MgNi$_{2}$Cu$_{3}$ in P6/mmm by HSE12s -> calculated band gap 0.00 eV
CuCdCr$_{4}$S$_{8}$ in F$\bar{4}$3m by HSE06 -> calculated band gap 0.00 eV
LiMnTiO$_{4}$ in P4$_{3}$22 by HSE06 -> calculated band gap 3.10 eV
Ca$_{5}$Ta$_{4}$O$_{15}$ in P$\bar{3}$m1 by HSE06 -> calculated band gap 4.54 eV